Formula & Symmetry & System & Functional & Remark & Result \\
\hline
Zr5AlSn3 & P63/mcm & (10-11) surface, ending in half a plane of Al over Zr & r2SCAN & - & outward displacement of the outermost Al atoms relative to the slab centre 0.00 angstrom \\
Sc$_2$SiGeO$_7$ & No. 8 & - & HSE06 & doubtful: it includes the strain energy of another functional's geometry & ΔH$_{mix}$ relative to Sc$_2$Si$_2$O$_7$ (C2/m) and Sc$_2$Ge$_2$O$_7$ (C2/m) 4.721 meV atom⁻¹ \\
La$_3$Ta$_2$As$_2$N$_4$ & No. 139 & - & r2SCAN & - & theoretical energy gap 0.00 eV \\
TbMnGe & Pnma & - & r2SCAN & - & Ge quadrupolar coupling magnitude 26.7 MHz; Ge NQR frequency ν$_{NQR}$ (highest line) 4.44 MHz \\
C-type thulium oxide & - & T = 300 K & r2SCAN & - & 3rd-order/2nd-order force ratio in percent for thermal displacements with classical statistics 14; percentage of the inverse lifetime of heat-carrying phonons due to four-phonon collisions 2; tunnelling contribution as a percentage of thermal conductivity 5 \\
double perovskite strontium yttrium tantalate & - & - & r2SCAN & - & formation enthalpy -3.47 eV atom⁻¹ \\
Ta$_3$Al$_5$ & No. 65 & - & r2SCAN & - & g(E$_F$) 0.40 per eV per atom \\
Cu2HgSnTe4 & I-42m & +1.5% biaxial strain in the (001) plane & r2SCAN+D3(BJ)-ATM & - & theoretical energy gap 0.00 eV \\
AgSe$_2$O$_5$ & No. 15 & - & rev-vdW-DF2 & - & formation enthalpy -0.70 eV atom⁻¹ \\
Cs$_2$HgPdF$_6$ & No. 139 & - & r2SCAN + SOC & - & VB spin splitting 0.00 meV; linear spin-splitting coefficient for holes 0.00 eV Å; CB spin splitting 0.00 meV; spin-splitting coefficient α$_{CB}$ 0.00 eV Å \\
Ta$_3$Rh$_5$ & No. 65 & - & r2SCAN & - & partial DOS of Ta 5d states at E$_F$ per eV and Ta atom 0.81; partial DOS of Rh 4d states at E$_F$ per eV and Rh atom 0.50 \\
ordered In$_{0.75}$Ga$_{0.25}$P & No. 215 & - & r2SCAN & - & temperature derivative of the valence band maximum energy at 300 K without thermal expansion 0.13 meV/K; fixed-lattice zero-point renormalisation of the valence band edge 27 meV; electron–phonon renormalisation of the valence band maximum at 300 K with fixed lattice parameters 52 meV \\
Zr$_2$TiRh$_3$ & No. 71 & - & r2SCAN & - & elastic shear modulus 63.7 GPa; elastic modulus (E) 171 GPa; Poisson's ratio (μ) 0.34; theoretical density 8.79 g/cc; modulus of hydrostatic compression 181 GPa; universal anisotropy index A^U 0.54 \\
Ni$_5$Sn & No. 65 & - & MACE-MPA-0 (machine-learned potential) & - & mean atomic volume 12.3 Å³/atom \\
Pd$_2$Se & No. 194 & keeping the Pd$_2$Te lattice & M11-L & - & N(E) within ~0.2 eV of E$_F$ 0.693 states/eV per atom \\
Mg$_3$TiPt$_4$ & No. 51 & - & r2SCAN & - & optical dielectric constant (real part, 633 nm) -0.69; imaginary permittivity ε″ at 633 nm 25 \\